Simulation summary

When PrSrKBr6 (space group P-31c) is calculated with r²SCAN+rVV10, the ΔE_f is -2.17 eV per atom.

We ran r²SCAN+rVV10 on Cs2SiS3 (space group C2/m) and found that its ΔE_f is -1.35 eV per atom.

We ran r²SCAN+U+rVV10 on InMnNaCl4 (space group P21/m) and found that its ΔE_f is -1.49 eV per atom.

We ran r²SCAN+U on Ni4Mo4O19 (space group P1) and found that its ΔE_f is -1.47 eV per atom.

When Pd8Ga2Bi (space group C2/m) is calculated with DFT-r2SCAN, the ΔE_f is -0.43 eV per atom.

We ran r²SCAN+U on Np3LiRb4O12 (space group I4/mmm) and found that its ΔE_f is -2.63 eV per atom.

When Co2PdPt (space group P-6m2) is calculated with DFT-r2SCAN, the ΔE_f is 0.03 eV per atom.

When PaCr2AgO8 (space group I-4m2) is calculated with DFT-r2SCAN, the ΔE_f is -2.22 eV per atom.

When LaCuSrSe3 (space group P21/m) is calculated with DFT-r2SCAN, the ΔE_f is -1.81 eV per atom.

When HfZn4 (space group Imma) is calculated with DFT-r2SCAN, the ΔE_f is -0.18 eV per atom.

When Ni4AuGa3 (space group P4/mmm) is calculated with DFT-r2SCAN, the ΔE_f is -0.28 eV per atom.

When calcium metasilicate (CaSiO3) (space group P212121) is calculated with DFT-r2SCAN, the ΔE_f is -3.20 eV per atom. As measured, CaSiO3 (wollastonite, P-1) has a formation enthalpy of -390.6 kcal/mol, or -3.388 eV/atom (298 K).

When PbSn3O8 (space group P2/m) is calculated with r²SCAN+rVV10, the ΔE_f is -1.71 eV per atom.

When SnIn (space group Pmmn) is calculated with DFT-HSE06 (remark: doubtful: it includes the strain energy of another functional's geometry), the ΔE_f is 0.09 eV per atom.

We ran r²SCAN0 on CsCa23Zr3TaO32 (space group Fmm2) and found that its ΔE_f is -3.24 eV per atom.

We ran DFT-HSE06 on MgAs2O6 (space group P-31m) and found that its ΔE_f is -1.66 eV per atom.

When Cu2Y (space group Imma) is calculated with PET-OMATPES (a learned potential that was trained on r²SCAN), at its own relaxed structure and not DFT's, the ΔE_f is -0.26 eV per atom.

When TaS4At (space group P-1) is calculated with r²SCAN+rVV10, the ΔE_f is -0.60 eV per atom.

We ran DFT-r2SCAN on CuMo (space group Pmmn) and found that its ΔE_f is 0.26 eV per atom.

We ran DFT-r2SCAN on W2IrRhY2O12 (space group Pc) and found that its ΔE_f is -2.39 eV per atom.

We ran vdW-DF2 on MoLaO4 (space group C2/c) (remark: doubtful: it includes the strain energy of another functional's geometry) and found that its ΔE_f is -2.92 eV per atom.

We ran PET-OMat-S (machine-learned potential) on Au2Mo (space group Cmcm) and found that its ΔE_f is 0.22 eV per atom.

When CuNi3Ca2Ge2 (space group P3m1) is calculated with DFT-HSE06, the ΔE_f is -0.42 eV per atom.

When Sn4S5 (space group I4/m) is calculated with optB88-vdW, the ΔE_f is -0.53 eV per atom.

We ran DFT-HSE06 on CuAg2AsS4 (space group C2) and found that its ΔE_f is -0.21 eV per atom.

We ran DFT-r2SCAN on Ti2Cs6O7 (space group P21/c) and found that its ΔE_f is -2.40 eV per atom.

We ran vdW-DF-C09 on Ir10MoTa (space group C2/m) (remark: doubtful: it includes the strain energy of another functional's geometry) and found that its ΔE_f is -0.32 eV per atom.

We ran r²SCAN+rVV10 on Ba2Au3Bi5 (space group Ibam) and found that its ΔE_f is -0.49 eV per atom.

When AlGa3N3P (space group P3m1) is calculated with DFT-PBEsol, the ΔE_f is -0.44 eV per atom.

We ran MACE-MPA-0 (machine-learned potential) on CuCo5Ti6 (space group Immm) and found that its ΔE_f is -0.33 eV per atom.

When NbSiSe (space group P4/nmm) is calculated with DFT-r2SCAN (remark: doubtful: it includes the strain energy of another functional's geometry), the ΔE_f is -0.75 eV per atom.

When CuPO4 (space group Cc) is calculated with r²SCAN+rVV10, the ΔE_f is -1.58 eV per atom.